formula & symmetry & system & method & remark & result \\
\hline
hexagonal terbium(III) hydroxide & - & - & DFT (r2SCAN) & - & ab-plane effective electron mass 0.62 m_0; effective mass of electrons along the crystallographic c axis 0.56 m_0 \\
KZn₂AlS₄ & I4̄2m & - & DFT (r2SCAN) & - & static dielectric constant 9.1 \\
PZT 25/75 & I4mm, no. 107 & Al atom occupying a Zr lattice site (Al$_\text{Zr}$) & r²SCAN with HSE06 band edges & further charges may be stable & acceptor ionization energy (0/−) 0.11 eV; charge-state transition level (0/−) under the CBM 3.22 eV \\
HfMnPd$_{14}$ & P4/mmm, no. 123 & - & DFT (r2SCAN) & - & electronic density of states N(E$_F$) with SO coupling 0.86 per eV per atom \\
α-manganese sulphate & - & - & r²SCAN+U & - & G 37 GPa; tensile modulus 94 GPa \\
Cl & Cmce & at 3 GPa & GW (G0W0 from HSE06) & - & computed VBM–CBM gap 6.02 eV \\
C$_7$H$_{14}$CuN$_4$S$_2$ & P2$_1$, no. 4 & - & r²SCAN+rVV10 & - & copper electric field gradient (V$_{zz}$) -7.41 ×10²¹ V/m²; Cu-site field-gradient asymmetry parameter 0.84; Cu quadrupolar coupling constant C$_Q$ (absolute value) 39.4 MHz; frequency of the uppermost Cu NQR line 21.9 MHz \\
barium manganese arsenide & I4/mmm, no. 139 & - & vdW-DF3-opt2 & - & enthalpy of formation -0.68 eV atom⁻¹ \\
SrNi$_2$Sb$_2$ & I4/mmm, no. 139 & - & DFT (r2SCAN) & - & magnetic moment 0.00 μ_B/atom \\
PbMg$_3$SSe$_3$ & Pmm2, no. 25 & - & DFT (r2SCAN) & - & lowest zone-center optical phonon frequency (negative if imaginary) 32.62 1/cm; mean electronic dielectric constant ε$_∞$ 5.152; long-wavelength refractive index n$_∞$ averaged over polarisation directions 2.270 \\
AgGa$_4$Sn & C2/m, no. 12 & - & DFT (r2SCAN) & - & imaginary part of the interband dielectric function at 3 eV 9.8; imaginary part of the interband dielectric function at 5 eV 3.0 \\
V$_2$MoSe$_2$S$_4$ & P3m1, no. 156 & - & r²SCAN+rVV10 & - & molybdenum electric field gradient (V$_{zz}$) -5.86 ×10²¹ V/m²; Mo-site field-gradient asymmetry parameter 0.00; Mo quadrupolar coupling constant C$_Q$ (absolute value) 3.12 MHz; frequency of the uppermost Mo NQR line 0.935 MHz \\
Ag$_5$(AsO$_4$)F$_2$ & Amm2, no. 38 & mobile holes (h⁺) & r²SCAN + SOC & The undoped crystal's own electrons and holes change the coefficient by 10 μV/K or more up to 10²⁰ per cm³ at 300 K, up to 10²⁰ at 600 K and up to 10²¹ at 900 K, and the second set's often at heavier doping and lower temperature too. Those values, of which some even have their sign reversed, hang on the gap, and on giving electrons and holes the same relaxation time. r2SCAN usually makes a gap too narrow. HSE06 gives these bands a gap of 1.15 eV & thermopower at room temperature for a doping level of 1e+18 cm⁻³ -74 μV K⁻¹; thermopower at room temperature for a doping level of 1e+19 cm⁻³ 0 μV K⁻¹; thermopower at room temperature for a doping level of 1e+20 cm⁻³ 246 μV K⁻¹; thermopower at room temperature for a doping level of 1e+21 cm⁻³ 95 μV K⁻¹ \\
La$_3$LuTe$_2$SeS & Pm, no. 6 & - & WC & - & density of states within about 0.2 eV of the Fermi energy 0.398 states/eV per atom \\
CaRu$_2$Sb$_2$ & I4/mmm, no. 139 & - & WC & - & lowest zone-center optical phonon frequency (negative if imaginary) 92.12 1/cm \\
Sc$_3$Rh$_5$Si$_2$ & P4/mbm, no. 127 & - & DFT (r2SCAN) & - & enthalpy of formation -1.07 eV atom⁻¹ \\
Ti2VAg & P4/mmm & - & DFT (r2SCAN) & - & first-neighbor distance r(Ti–V) 2.67 angstrom; first-neighbor distance r(Ti–Ag) 2.88 angstrom \\
Na$_2$SrPuF$_8$ & I$\bar{4}$m2, no. 119 & - & r²SCAN+U & - & strontium electric field gradient (V$_{zz}$) -1.84 ×10²¹ V/m²; Sr-site field-gradient asymmetry parameter 0.49; Sr quadrupolar coupling constant C$_Q$ (absolute value) 13.5 MHz; frequency of the uppermost Sr NQR line 2.21 MHz; fluorine electric field gradient (V$_{zz}$) 4.77 ×10²¹ V/m²; F-site field-gradient asymmetry parameter 0.09 \\
YNi$_6$Zn$_6$ & Immm, no. 71 & - & DFT (r2SCAN) & - & ω$_p$ 3.90 eV; rms band velocity at the Fermi level 3.98 ×10⁵ m/s; ρλ 14.0 ×10⁻¹⁶ Ω m²; smallest principal plasma frequency 2.78 eV; largest principal value of ω$_p$ 5.20 eV; resistivity–mean free path product along the best axis 8.59 ×10⁻¹⁶ Ω m² \\
zincblende gallium(III) arsenide & F$\bar{4}$3m, no. 216 & F atom occupying an As lattice site (F$_\text{As}$), in the growth that favours it most & r²SCAN with HSE06 band edges & - & formation energy (E$_F$ = E$_g$/2) 2.17 eV \\
Sr2PdNiAs4 & Amm2 & - & DFT (PBEsol) & - & cell volume per atom 20.4 Å³ per atom \\
Mo$_2$RuCu & Fm$\bar{3}$m, no. 225 & - & hybrid DFT (HSE06) & - & lowest zone-center optical phonon frequency (negative if imaginary) -144.0 1/cm \\
CsRb2AsBr6 & P21/c & - & r²SCAN+rVV10 & - & Bader partial charge averaged over Cs sites 0.84 e; Bader partial charge averaged over Rb sites 0.85 e; Bader partial charge averaged over As sites 1.09 e; Bader partial charge averaged over Br sites -0.61 e \\
kuksite (Pb$_3$Zn$_3$(TeO$_6$)(PO$_4$)$_2$) & - & - & DFT (r2SCAN) & - & K/G 2.56; v$_l$ 4.51 km/s; transverse sound velocity 2.29 km/s; mean acoustic wave velocity 2.56 km/s; Θ$_D$ 318 K; minimum lattice contribution to the thermal conductivity 0.88 W m⁻¹ K⁻¹ \\